Calculated properties

- Ba3SbBO3 [P63/mmc]: r²SCAN+rVV10 computed Eg (direct) 1.99 eV
- NiFe₂SiO₆ [Pnma]: r²SCAN+U computed Eg (direct) 2.29 eV